Calculated properties

At the DFT (r2SCAN) level, intermetallic LiCaPb (P-6m2) shows a Li–Pb nearest-neighbor distance of 2.86 Å, a Li–Ca nearest-neighbor distance of 3.23 Å and a Ca–Pb nearest-neighbor distance of 3.31 Å.
At the DFT (r2SCAN) level, intermetallic ZrNb2Ga4 (I4/mmm) shows a NN Ga–Ga separation of 2.58 Å, a Nb–Ga nearest-neighbor distance of 2.75 Å and a Zr–Ga nearest-neighbor distance of 2.83 Å.
According to DFT (r2SCAN), intermetallic La2Rh4ZnSn3 (P-4m2) has a Rh–Sn nearest-neighbor distance of 2.60 Å, a Rh–Zn nearest-neighbor distance of 2.61 Å and a La–Rh nearest-neighbor distance of 3.39 Å.
At the DFT (r2SCAN) level, promethium terbium holmium nitride (PmTb2HoN4) (P2/m) shows a Tb–N nearest-neighbor distance of 2.45 Å, a Ho–N nearest-neighbor distance of 2.47 Å and a Pm–N nearest-neighbor distance of 2.50 Å.
At the DFT (r2SCAN) level, calcium promethium rhenium nitride (CaPmReN4) (P21/m) shows a Re–N nearest-neighbor distance of 1.78 Å, a Ca–N nearest-neighbor distance of 2.35 Å and a Pm–N nearest-neighbor distance of 2.44 Å.
According to DFT (r2SCAN), bismuth rhenium oxide (Bi2ReO6) (Aea2) has a Re–O nearest-neighbor distance of 1.87 Å and a Bi–O nearest-neighbor distance of 2.20 Å.
At the DFT (r2SCAN) level, intermetallic Re3Pd (P63/mmc) shows a NN Re–Re separation of 2.65 Å and a Re–Pd nearest-neighbor distance of 2.76 Å.
At the r2SCAN+U level, rubidium lithium uranium bromide (Rb3Li2UBr9) (P-3m1) shows a Li–Br nearest-neighbor distance of 2.50 Å, a U–Br nearest-neighbor distance of 2.78 Å and a Rb–Br nearest-neighbor distance of 3.54 Å.
At the r2SCAN+U level, NaAgMoCl6 (P-31c) shows a Mo–Cl nearest-neighbor distance of 2.41 Å, a Na–Cl nearest-neighbor distance of 2.74 Å and an Ag–Cl nearest-neighbor distance of 2.77 Å.
According to DFT (r2SCAN), TaVGe4 (C2/m) has a V–Ge nearest-neighbor distance of 2.67 Å and a Ta–Ge nearest-neighbor distance of 2.74 Å.
According to r2SCAN+rVV10, thallium scandium neptunium selenide (Tl4Sc3NpSe8) (R-3m) has a Sc–Se nearest-neighbor distance of 2.74 Å, a Np–Se nearest-neighbor distance of 2.88 Å and a Tl–Se nearest-neighbor distance of 3.18 Å.
At the DFT (r2SCAN) level, Mn2Ni4GaAl (P4/mmm) shows a Mn–Ni nearest-neighbor distance of 2.50 Å, a Ni–Al nearest-neighbor distance of 2.50 Å and a Ni–Ga nearest-neighbor distance of 2.51 Å.
At the DFT (r2SCAN) level, scheelite-type strontium chromate shows a Cr–O nearest-neighbor distance of 1.64 Å and a Sr–O nearest-neighbor distance of 2.61 Å.
At the r2SCAN+rVV10 level, C12H8N4O (Fdd2) shows a C–H nearest-neighbor distance of 1.08 Å, a C–N nearest-neighbor distance of 1.31 Å and an O–N nearest-neighbor distance of 1.37 Å.
According to r2SCAN+rVV10, Br5GeK2Tl (Cmc21) has a Ge–Br nearest-neighbor distance of 2.50 Å, a Tl–Br nearest-neighbor distance of 3.07 Å and a K–Br nearest-neighbor distance of 3.23 Å.
According to DFT (r2SCAN), intermetallic CaPt2Zn9 (I41/amd) has a NN Zn–Zn separation of 2.56 Å, a Pt–Zn nearest-neighbor distance of 2.59 Å and a Ca–Zn nearest-neighbor distance of 3.30 Å.
According to DFT (r2SCAN), Sr3AgSbO6 (R-3c) has a Sb–O nearest-neighbor distance of 2.01 Å, an Ag–O nearest-neighbor distance of 2.48 Å and a Sr–O nearest-neighbor distance of 2.55 Å.
According to r2SCAN+rVV10, C12H14Cl2N2OSZn (P-1) has a H–C nearest-neighbor distance of 1.08 Å, a N–C nearest-neighbor distance of 1.33 Å, an O–S nearest-neighbor distance of 1.53 Å, a Zn–O nearest-neighbor distance of 2.10 Å and a Zn–Cl nearest-neighbor distance of 2.30 Å.
According to DFT (r2SCAN), rubidium sodium ruthenium fluoride (Rb2NaRuF6) (Fm-3m) has a Ru–F nearest-neighbor distance of 2.00 Å, a Na–F nearest-neighbor distance of 2.25 Å and a Rb–F nearest-neighbor distance of 3.01 Å.
According to r2SCAN+rVV10, BaHI2K (P4/nmm) has a Ba–H nearest-neighbor distance of 2.73 Å and a K–I nearest-neighbor distance of 3.38 Å.
At the r2SCAN+rVV10 level, thallium cerium magnesium selenide (Tl2CeMgSe4) (P2/m) shows a Mg–Se nearest-neighbor distance of 2.80 Å, a Ce–Se nearest-neighbor distance of 2.81 Å and a Tl–Se nearest-neighbor distance of 3.24 Å.
According to DFT (r2SCAN), intermetallic RuRh2PtGa4 (R-3m) has a Ru–Ga nearest-neighbor distance of 2.55 Å, a Rh–Ga nearest-neighbor distance of 2.57 Å and a Pt–Ga nearest-neighbor distance of 2.64 Å.
According to DFT (r2SCAN), defect chalcopyrite zinc gallium selenide has a Ga–Se nearest-neighbor distance of 2.42 Å and a Zn–Se nearest-neighbor distance of 2.47 Å.
According to DFT (r2SCAN), RbEu(SO4)2 (C2/c) has a S–O nearest-neighbor distance of 1.48 Å, a Eu–O nearest-neighbor distance of 2.41 Å and a Rb–O nearest-neighbor distance of 3.02 Å.